Simulation summary

crystal, space group, theory, result
ScTi2Ir3, P4/mmm, r²SCAN, unit cell volume 93.12 Å³; number of formula units Z 1
CsTlTiCl₅Br, "Imm2, no. 44", r2SCAN+SOC, conventional cell volume 532.1 Å³; number of atoms in the cell 18; volume per atom 29.56 Å³